At the r2SCAN meta-GGA level, Mg$_{5}$Pt$_{6}$Ge (space group Cmmm) shows an energy width ΔE of the hyperbolic window of 0.00 eV and an interband ε$_{2}$ averaged over 800–2500 nm of 30.
According to r²SCAN+rVV10, ordered ZnTe$_{0.5}$Se$_{0.5}$ (space group P$\bar{4}$m2) has a bulk modulus divided by modulus of rigidity of 2.18, a longitudinal sound velocity of 4.14 km s⁻¹, a S-wave velocity V$_{S}$ of 2.21 km s⁻¹, a Debye velocity of 2.47 km s⁻¹, a θ$_{Debye}$ of 250 K and a glass limit of κ$_{lat}$ of 0.55 W/(m K).
According to DFT (PBEsol), ordered Ga$_{0.625}$Al$_{0.375}$Sb (space group Amm2) has a volume of 28.8 Å3/atom.
At the r2SCAN meta-GGA level, Ca2ZnSn (space group P21/m) shows a formation energy of -0.57 eV per atom.
According to PET-OMat-S (machine-learned potential), CuAl$_{3}$P$_{2}$S$_{2}$ (space group P$\bar{4}$m2) has a formation energy of -0.71 eV per atom.
At the DFT (PBEsol) level, ordered RbTa$_{0.75}$Nb$_{0.25}$O$_{3}$ (space group Im$\bar{3}$m) shows a lowest q = 0 optical phonon frequency ν$_{opt}$ (minus sign if imaginary) of -147.3 1/cm, an ε$_{∞}$ (isotropic average) of 5.975, a polarization-averaged long-wavelength refractive index of 2.445 and a double refraction (n$_{e}$ − n$_{o}$) of 0.000.
According to DFT (PBEsol), ordered Sn$_{0.25}$Ge$_{0.75}$S (space group Pmmm) has a formation energy of -0.30 eV per atom.
At the r2SCAN meta-GGA level, HfTi2C3 (space group Immm) shows a density of states at the Fermi level of 0.13 per eV per atom.